Computed values

When threefold vacancy beside La and Sr in polar HfO2 at Δμ(O) = −2 eV is calculated with r2SCAN (Freysoldt), the trap depth of the first electron is 1.30 eV, the optical trap depth of the first electron is 2.14 eV, the effective Hubbard U of the defect is 1.09 eV and the E_B is 2.86 eV.